Calculated properties

[HSE06] TaLaSr2O6 in R-3: mass per unit volume = 6.456 g/cm³, mean NN distance = 2.137 Å, a-axis length = 6.052 Å, lattice constant c = 14.38 Å, mean distance d_avg of the 3 nearest atoms from the Sr site = 2.498 Å
[r²SCAN+U] CaIrO3-type CoNaF3: mass per unit volume = 4.05 g/cm³, E_compound − E_competing phases = 15 meV/atom
[r²SCAN] Y2PdPt4Al3 in P-4m2: mass per unit volume = 10.4 g/cm³
[r²SCAN] GeSi2O6 in C2/c: mass per unit volume = 3.83 g/cm³, E_compound − E_competing phases = 75 meV/atom, E_coh = 5.91 eV/atom